Computed values

Formula; Space group; Method; Result
monoclinic IrYO4; P21/c, #14; DFT (PBEsol); cell volume V (Z = 4) 285.9 Å³
trigonal CoSbO3; P-3, #147; r2SCAN+U+rVV10; "cell volume V 259.2 Å³; number of atoms in the cell 20"
trigonal B8N3As4Sb; P3m1, #156; r2SCAN meta-GGA; cell volume V (16 atoms) 182.7 Å³
Al4Br7; R-3m; DFT-LDA; cell volume V (hexagonal axes, Z = 6) 1890 Å³
Mg3MoN4; P-1; r2SCAN meta-GGA; "cell volume V 169.9 Å³; number of atoms in the cell 16"
trigonal Bi2Ba3; P-3m1, #164; HISS; cell volume V (5 atoms) 233.3 Å³
Ir4Bi3SbSe4; R3; PET-MAD-S 1.6 (machine-learned potential); "cell volume V (hexagonal axes) 759.4 Å³; number of atoms in the cell 36"
SnSF2; P4/nmm; r2SCAN+rVV10; cell volume V (32 atoms) 642.9 Å³
tetragonal Tl2TeO4; P42/mbc, #135; r2SCAN meta-GGA; "cell volume V 542.1 Å³; number of formula units Z 4"
rhombohedral YTlSe2; R-3m, #166; r2SCAN+rVV10; "cell volume V (hexagonal axes, Z = 3) 342.7 Å³; volume per atom 28.56 Å³"
rhombohedral ZnMgCa2As2Cl2; R3m, #160; HSE06 hybrid DFT; "cell volume V (hexagonal axes) 610.3 Å³; number of formula units Z 3; volume per atom 25.43 Å³"
CrSBr; Pmmn; DFT-LDA; "cell volume V 125.4 Å³; number of formula units Z 2"
YAcPuO6; P-31c; r2SCAN+U; "cell volume V 298.8 Å³; number of atoms in the cell 18; volume per atom 16.60 Å³"
Zn7CdS4Se3Te; Pm; DFT (PBE); "cell volume V 372.0 Å³; number of formula units Z 1; volume per atom 23.25 Å³"
BaTeS2; P4mm; r2SCAN meta-GGA; "cell volume V 114.1 Å³; number of formula units Z 1; volume per atom 28.52 Å³"
tetragonal Al4Ni3Fe; P4/mmm, #123; r2SCAN meta-GGA; cell volume V (8 atoms) 95.76 Å³
tetragonal Pb2BrCl3; P-4m2, #115; r2SCAN meta-GGA; "cell volume V 179.3 Å³; number of formula units Z 1"
hexagonal ReSeTe; P-6m2, #187; rev-vdW-DF2; "cell volume V (6 atoms) 136.7 Å³; volume per atom 22.78 Å³"
Sn3S5Te; P31m; PET-MAD-S 1.6+D3(BJ) (machine-learned potential); "cell volume V 225.0 Å³; number of atoms in the cell 9; volume per atom 25.00 Å³"
MgCo2O4; Fd-3m; DFT (PBEsol); "cell volume V 525.2 Å³; number of formula units Z 8; volume per atom 9.379 Å³"
tetragonal GaMg8Ag15Si8Se32; P-4, #81; HSEsol; "cell volume V (Z = 1) 1581 Å³; volume per atom 24.71 Å³"
SrWO4; P6422; DFT (PBE); cell volume V (Z = 3) 378.0 Å³
rhombohedral In7As2Sb5; R3m, #160; DFT-LDA; cell volume V (hexagonal axes, 42 atoms) 1343 Å³
orthorhombic NbBiO4; Cmmm, #65; SevenNet-l3i5 (machine-learned potential); "cell volume V (12 atoms) 175.1 Å³; volume per atom 14.59 Å³"